| crystal | space group | method | remark | result |
|---|---|---|---|---|
| FeNi12Ag3 | No. 123 | PET-OMat-S (machine-learned potential) | - | G_VRH 71.93 GPa; E_VRH 189.1 GPa; C11 226.8 GPa; C12 143.3 GPa; C13 140.9 GPa; C33 227.3 GPa |
| Co7Ga | No. 139 | r2SCAN meta-GGA | doubtful | G_VRH 87.48 GPa; E_VRH 228.0 GPa; C11 247.3 GPa; C12 168.7 GPa; C13 166.0 GPa; C33 243.7 GPa |
| Y3LuS3O4 | No. 38 | MACE-MPA-0 (machine-learned potential) | - | G_VRH 45.09 GPa; E_VRH 116.8 GPa; Γ-point frequency of the computational cell's topmost phonon branch 521.8 1/cm; mixing enthalpy with respect to Amm2 Y4S3O4 and Amm2 Lu4S3O4 -0.147 meV atom⁻¹; Poisson's ratio from the Hill-averaged bulk and shear moduli 0.295; longitudinal wave speed c_L in a polycrystal 5.408 km s⁻¹ |
| Nb3WMo4 | No. 123 | MACE-MPA-0 (machine-learned potential) | - | G_VRH 92.12 GPa; E_VRH 249.0 GPa; C11 507.6 GPa; C12 162.4 GPa; C13 165.5 GPa; C33 513.7 GPa |
| FePdCu2 | No. 119 | MACE-MPA-0 (machine-learned potential) | - | G_VRH 58.15 GPa; E_VRH 155.6 GPa; C11 200.2 GPa; C12 138.4 GPa; C13 139.9 GPa; C33 205.5 GPa |
| Sr4N2HBr | R-3m | SevenNet-l3i5 (machine-learned potential) | - | G_VRH 23.88 GPa; E_VRH 60.61 GPa; C11 86.91 GPa; C12 35.34 GPa; C13 21.39 GPa; C33 69.52 GPa |
| TaP | No. 225 | PET-OMat-S (machine-learned potential) | - | G_VRH 72.93 GPa; E_VRH 192.8 GPa; relative total energy (I41md phase taken as zero) 517.8 meV atom⁻¹; Poisson's ratio from the Hill-averaged bulk and shear moduli 0.322; longitudinal wave speed c_L in a polycrystal 5.049 km s⁻¹; polycrystalline transverse sound velocity 2.589 km s⁻¹ |
| Zr5In | No. 65 | MACE-MPA-0 (machine-learned potential) | - | G_VRH 32.68 GPa; E_VRH 87.63 GPa; Poisson's ratio from the Hill-averaged bulk and shear moduli 0.341; longitudinal wave speed c_L in a polycrystal 4.397 km s⁻¹; polycrystalline transverse sound velocity 2.162 km s⁻¹; θ_D^el 255.7 K |
| WNi2 | No. 191 | MACE-MPA-0 (machine-learned potential) | - | G_VRH 98.17 GPa; E_VRH 262.5 GPa; C11 411.3 GPa; C12 209.3 GPa; C13 151.1 GPa; C33 578.9 GPa |
| Cd2BiSbO6 | No. 148 | SevenNet-0 (machine-learned potential) | - | G_VRH 53.48 GPa; E_VRH 140.5 GPa; C11 227.1 GPa; C12 113.4 GPa; C13 81.94 GPa; C33 156.3 GPa |
| BaPtSb2 | No. 10 | MACE-MPA-0 (machine-learned potential) | - | G_VRH 19.43 GPa; E_VRH 50.35 GPa; Poisson's ratio from the Hill-averaged bulk and shear moduli 0.295; longitudinal wave speed c_L in a polycrystal 2.938 km s⁻¹; polycrystalline transverse sound velocity 1.583 km s⁻¹; θ_D^el 167.8 K |
| MgAg2Cu | No. 139 | EAM (force field) | - | G_VRH 18.75 GPa; E_VRH 52.93 GPa; C11 108.5 GPa; C12 104.2 GPa; C13 88.13 GPa; C33 117.0 GPa |
| PbMoSe4 | No. 88 | GGA-PBEsol | - | G_VRH 8.25 GPa; E_VRH 23.07 GPa; C11 59.93 GPa; C12 35.26 GPa; C13 30.75 GPa; C33 38.39 GPa |
| Fe2Mn3Pt2Ni | No. 38 | PET-OMat-S (machine-learned potential) | doubtful: it relaxed to a cell whose proportions differ from the given one's by over 8% | G_VRH 70.19 GPa; E_VRH 174.2 GPa; Poisson's ratio from the Hill-averaged bulk and shear moduli 0.241; longitudinal wave speed c_L in a polycrystal 4.228 km s⁻¹; polycrystalline transverse sound velocity 2.469 km s⁻¹; θ_D^el 346.0 K |
| CaLaS2 | R-3m | PET-OMat-S (machine-learned potential) | - | G_VRH 38.66 GPa; E_VRH 96.93 GPa; C11 115.4 GPa; C12 35.03 GPa; C13 47.62 GPa; C33 98.92 GPa |
| LaRh2B2N | I4/mmm | MACE-MPA-0 (machine-learned potential) | - | G_VRH 86.13 GPa; E_VRH 225.7 GPa; C11 271.0 GPa; C12 165.7 GPa; C13 133.5 GPa; C33 385.2 GPa |